Calculated properties

Task: estimate the r²SCAN result for V3MnGa2N2 in P6_3/mmc.
Answer: unit cell volume 373.4 Å³ and number of atoms in the cell 32

Q: What does vdW-DF give for Mg2Y2CuAu3 in I4mm?
A: The unit cell volume (16 atoms) is 329.9 Å³ and the volume per atom is 20.62 Å³.

Q: What does r²SCAN+rVV10 give for ZnBe2Te3 in Imm2?
A: The unit cell volume (12 atoms) is 290.2 Å³.

Q: What does optB86b-vdW give for LaBiO2I2 in Pmma?
A: The unit cell volume is 305.4 Å³ and the number of atoms in the cell is 12.

Q: What does r²SCAN+rVV10 give for Cs3LuCl6 in I4/m?
A: The unit cell volume is 729.2 Å³ and the number of atoms in the cell is 20.

Task: estimate the r²SCAN result for Sr6FeIr2O12 in C2/m.
Answer: unit cell volume 578.8 Å³ and number of formula units Z 2

Task: estimate the r²SCAN+rVV10 result for C15H15NO4 in P-1.
Answer: unit cell volume 626.5 Å³, number of formula units Z 2 and volume per atom 8.950 Å³

Q: What does r²SCAN give for ordered In0.5Ga1.5O3 in Cm?
A: The unit cell volume (20 atoms) is 233.6 Å³.

Q: What does PBEsol give for ordered In0.6Ga0.4P in R3m?
A: The unit cell volume (hexagonal axes) is 697.4 Å³, the number of atoms in the cell is 30 and the volume per atom is 23.25 Å³.

Q: What does PBE give for cubic Laves phase LaRu2?
A: The unit cell volume (24 atoms) is 458.6 Å³.

Q: What does AM05 give for Cs2NaInBr4 in P2/m?
A: The unit cell volume is 319.2 Å³ and the number of formula units Z is 1.

Q: What does HSE06 give for ZnSi7P2 in P-4m2?
A: The unit cell volume (20 atoms) is 394.6 Å³.